Computed values

crystal & symmetry & case & functional & result \\
\hline
SrMnF6 & R-3 & - & r2SCAN+U & principal EFG component V$_{zz}$ at the Sr site 0.182 ×10²¹ V/m²; EFG asymmetry parameter η at the Sr site 0.00; magnitude of the Sr quadrupole coupling constant 1.35 MHz; highest pure quadrupole resonance frequency of strontium 0.224 MHz; principal EFG component V$_{zz}$ at the Mn site -0.24 ×10²¹ V/m²; EFG asymmetry parameter η at the Mn site 0.00 \\
cubic calcium oxide (100)/cubic Ca$_{3}$SnO (100) stack & - & - & r2SCAN+rVV10 with HSE06 band edges & valence band step from the substrate to the film -4.52 eV; conduction band step from the substrate to the film 0.550 eV \\
ZrSnS4 & C2/m & sheet, 2 layers & rVV10 & cleavage energy E$_{cl}$ 0.38 J m-2 \\
Cu$_{2}$GeSe$_{3}$ & P31m, No. 157 & - & r2SCAN & colour parameter L* 62; a* (CIELAB colour) -3; colour coordinate b* 1; colour coordinate C* (CIELAB) 3 \\
Cs$_{2}$Ag$_{2}$ThSe$_{4}$ & C2/m, No. 12 & T = 300 K & r2SCAN+rVV10 & median mean free path of heat carriers 19 nm; median heat-carrier speed 1.5 km/s; median τ of heat-carrying phonons 13 ps \\
Tb$_{7}$CoI$_{12}$ & R-3, No. 148 & T = 300 K & r2SCAN+rVV10 & lattice contribution to the thermal conductivity parallel to a 0.68 W/(m K); κ$_{ph}$ ∥ b 0.68 W/(m K); LTC along the c-axis 0.69 W/(m K) \\
HfMg & P4/nmm, No. 129 & - & r2SCAN & phonon-induced electrical resistivity parallel to the basal plane at 300 K 13.58 μΩ·cm; phonon-induced electrical resistivity in the c direction at 300 K 28.64 μΩ·cm; dimensionless electron–phonon coupling λ$_{el}$-ph 0.248; average distance an electron travels between collisions at 300 K 16.46 nm \\
SrAu$_{2}$In$_{2}$ & Pnma, No. 62 & - & r2SCAN & hyperbolic spectral bandwidth Δ(ħω) 0.00 eV; mean imaginary part of the interband dielectric function from 800 to 2500 nm 47 \\